First-principles data

| crystal | space group | theory | result |
|---|---|---|---|
| ScMn2B4 | Immm | r2SCAN | cell volume V (Z = 2) 128.5 Å³ |
| AlBiO6Os | P312, no. 149 | r2SCAN | cell volume V 109.1 Å³; number of formula units Z 1 |
| ScSn2Y | Amm2, no. 38 | PBEsol | cell volume V 199.3 Å³; number of atoms in the cell 8 |
| At3Cd | C2, no. 5 | TM | cell volume V 684.4 Å³; number of atoms in the cell 16 |
| BrK | P63/mmc, no. 194 | PET-OMat-S (machine-learned potential) | cell volume V (4 atoms) 185.8 Å³; volume per atom 46.46 Å³ |
| BaGa2SiS6 | P1 | r2SCAN | cell volume V 232.5 Å³; number of atoms in the cell 10; volume per atom 23.25 Å³ |
| CHf2InTi | P4/mmm, no. 123 | r2SCAN | cell volume V (5 atoms) 86.30 Å³; volume per atom 17.26 Å³ |
| Rh6SbV | P4/mmm, no. 123 | r2SCAN | cell volume V 114.2 Å³; number of formula units Z 1 |
| In3Mg3Ni2Ru | P-62m, no. 189 | r2SCAN+rVV10 | cell volume V (Z = 1) 151.8 Å³; volume per atom 16.87 Å³ |
| Zr2SnSi3 | Pmmn | r2SCAN | cell volume V (12 atoms) 222.6 Å³ |
| TaVC | P3m1 | r2SCAN | cell volume V 37.18 Å³; number of formula units Z 1 |
| AlCuNi | P3m1, no. 156 | r2SCAN | cell volume V 36.29 Å³; number of formula units Z 1; volume per atom 12.10 Å³ |